Calculated properties

At the r2SCAN+rVV10 level, Co<sub>2</sub>Fe<sub>2</sub>MgHo (#44) shows a volume of the conventional unit cell of 175.2 Å³ and a number of atoms in the cell of 12.
According to r2SCAN+rVV10, TlK<sub>2</sub>AsS<sub>3</sub> (#198) has a volume of the conventional unit cell of 798.0 Å³ and a number of atoms in the cell of 28.
According to r2SCAN+rVV10, MnCrO<sub>2</sub>F<sub>2</sub> (#65) has a volume of the conventional unit cell (Z = 2) of 125.6 Å³.
According to DFT-r2SCAN, Hg<sub>2</sub>CdMgS<sub>4</sub> (#121) has a volume of the conventional unit cell (16 atoms) of 399.4 Å³.
According to r2SCAN+rVV10, MgRb<sub>2</sub>Br<sub>4</sub> (#139) has a volume of the conventional unit cell of 467.5 Å³, a number of formula units Z of 2 and a volume per atom of 33.39 Å³.
According to PET-OMAD-S (machine-learned potential), NbTaAsP (#7) has a volume of the conventional unit cell (8 atoms) of 130.7 Å³ and a volume per atom of 16.34 Å³.
According to DFT-HSE06, wakefieldite (VYO<sub>4</sub>) has a volume of the conventional unit cell of 317.8 Å³ and a number of formula units Z of 4.
According to DFT-PBE, PbSiCSn (P3m1) has a volume of the conventional unit cell of 90.33 Å³, a number of atoms in the cell of 4 and a volume per atom of 22.58 Å³.
At the DFT (LDA) level, InZn<sub>2</sub>AgSe<sub>4</sub> (#6) shows a volume of the conventional unit cell (8 atoms) of 192.3 Å³.
At the DFT-r2SCAN level, Zn<sub>5</sub>AgCo<sub>2</sub>Sc<sub>2</sub> (#127) shows a volume of the conventional unit cell of 304.0 Å³ and a number of formula units Z of 2.
According to MACE-MPA-0 (machine-learned potential), FePSe (#14) has a volume of the conventional unit cell of 172.9 Å³, a number of formula units Z of 4 and a volume per atom of 14.41 Å³.
According to revPBE, L12 Ti<sub>3</sub>Au has a volume of the conventional unit cell of 68.98 Å³, a number of atoms in the cell of 4 and a volume per atom of 17.24 Å³.